Simulation summary

Q: What does r2SCAN give for intermetallic TiVCo₂ in No. 123?
A: The plasma frequency is 3.62 eV, the rms band velocity at the Fermi level is 3.40 ×10⁵ m/s, the resistivity–mean free path product (ρλ) is 13.9 ×10⁻¹⁶ Ω m², the lowest plasma frequency ωp is 3.55 eV, the maximum plasma frequency is 3.77 eV and the resistivity–mean free path product along the best axis is 12.5 ×10⁻¹⁶ Ω m².

Task: estimate the r2SCAN+U result for O5 P1 W1 in No. 15.
Answer: magnetization M 0.00 μB per atom

Task: estimate the r2SCAN result for the barium yttrium tungsten oxide Ba₃Y₂WO₉ in No. 71.
Answer: principal EFG component Vzz at the W site 5.08 ×10²¹ V/m² and tungsten electric field gradient (EFG) asymmetry parameter 0.70

Q: What does r2SCAN+rVV10 give for Ba3Zn2Bi4 in C2/m?
A: The density of states at the Fermi level with spin-orbit coupling is 0.15 per eV per atom.

Task: estimate the HSE06 result for Bi3 Br4 Gd1 O4 in No. 99.
Answer: calculated Eg^dir 3.34 eV and calculated band gap including spin-orbit coupling 2.53 eV

Q: What does r2SCAN+U give for the copper cobalt fluoride CuCoF₅ in No. 71?
A: The mean Bader charge on copper atoms is 1.49 e, the mean Bader charge on cobalt atoms is 1.96 e and the mean Bader charge on fluorine atoms is -0.69 e.

Q: What does HSE06 + SOC give for n-type conduction in Ba2 S2 Se2 Zr1 in No. 139?
A: The maximum PF/τ at room temperature is 7.1 ×10¹⁰ W/(m K² s), the maximum PF/τ at 600 K is 14 ×10¹⁰ W/(m K² s) and the maximum PF/τ at 900 K is 20 ×10¹⁰ W/(m K² s).

Q: What does r2SCAN give for intermetallic Sr₂Ca₆Ir in No. 225?
A: The interband imaginary permittivity ε″ at 0.5 eV is 69, the interband imaginary permittivity ε″ at 0.75 eV is 34, the interband imaginary permittivity ε″ at 1 eV is 24, the interband imaginary permittivity ε″ at 1.25 eV is 16, the interband imaginary permittivity ε″ at 1.5 eV is 8.2 and the interband imaginary permittivity ε″ at 2 eV is 5.9.

Q: What does r2SCAN give for NbNiAs2 in Pnma?
A: The arsenic 4p occupation number per atom is 3.5 and the As 4p-band center vs. EF (occupied states) is -4.33 eV.

Task: estimate the HSE06 result for F3 Ga1 H3 N1 (120) in No. 39 (terminated by a half layer of H₄F₂, with N beneath, from the bulk band edges).
Answer: surface electron affinity χ 2.55 eV

Task: estimate the PET-OMat-S (machine-learned potential) result for MnSi2 in I4/mcm.
Answer: lowest zone-center optical phonon frequency (negative if imaginary) 197.4 cm-1

Task: estimate the PBEsol+U result for the indium vanadium oxide In₂VO₅ in No. 33.
Answer: static relative permittivity 20.6

Task: estimate the LDA result for the barium tin sulfide Ba₂SnS₃ in No. 164.
Answer: lowest zone-center optical phonon frequency (negative if imaginary) 28.08 cm-1

Q: What does r2SCAN give for TaPd in P4/nmm (at 300 K)?
A: The median MFP of heat-carrying phonons is 21 nm, the median group speed of heat-conducting phonon modes is 2.0 km s⁻¹ and the median heat-carrier lifetime is 11 ps.

Task: estimate the r2SCAN+rVV10 shifted to the HSE06 gap result for Ba3CeCrS6 in R-3c.
Answer: calculated absorption edge offset above Eg 0.04 eV, photon energy at which the direct absorption coefficient reaches 10 μm⁻¹ 2.77 eV, absorption coefficient at 589 nm from direct transitions 0.00 per μm and ideal solar conversion efficiency of a 0.5 micron thick PV cell without phonon-assisted absorption 10.6 %

Task: estimate the r2SCAN+rVV10 result for the (010) surface of gallium aluminum oxide Ga₃AlO₆ in No. 33 (atoms: as cut).
Answer: surface ionization potential (semilocal DFT) 8.08 eV and semilocal electron affinity χ = E_vac − EC 4.40 eV

Q: What does r2SCAN+rVV10 give for Rb3Cl2F in Immm?
A: The volume is 30.4 Å3/atom.

Task: estimate the r2SCAN shifted to the HSE06 gap result for B2 Na3 Nd1 O6 in No. 14.
Answer: static index of refraction (electronic only) 1.64, ion-clamped dielectric constant 2.69, n(589 nm) 1.66, Δn (long-wavelength limit) 0.021, double refraction for 589 nm light 0.023 and Abbe number 55

Task: estimate the r2SCAN result for the PtBi/c-BN(110) contact.
Answer: interface energy 3.42 J/m2

Task: estimate the r2SCAN+rVV10 result for the silver cadmium tin selenide Ag₂CdSnSe₄ in No. 82.
Answer: density 5.74 g/cm3, formation energy ΔEcp relative to the most competing phases 7 meV/atom and cohesive energy per atom 3.13 eV per atom
Experimentally, Ag2CdSnSe4 (orthorhombic, Cmc21) has a density of 5.821 g/cm³ (calculated from X-ray lattice parameters).

Task: estimate the r2SCAN+U+rVV10 result for the potassium strontium copper chloride KSr₃Cu₄Cl₁₂ in No. 155.
Answer: formation enthalpy -1.71 eV per atom

Task: estimate the r2SCAN result for the gallium aluminum antimonide GaAlSb₂ in No. 122.
Answer: calculated bandgap energy 1.09 eV

Q: What does PET-OMAD-S (machine-learned potential) give for intermetallic TiPt₆Pd in No. 123?
A: The lowest zone-center optical phonon frequency (negative if imaginary) is 88.91 cm-1.

Task: estimate the r2SCAN+rVV10 result for amorphous Al82Sr13Zr5 oxide (remark: a learned potential made the glass).
Answer: minimum thermal conductivity κ_min at room temperature from the Cahill model 1.2 W/m-K, high-T Cahill-Watson-Pohl minimum thermal conductivity 1.5 W/m-K, P-wave velocity VP 6.72 km s⁻¹ and shear sound velocity 3.59 km s⁻¹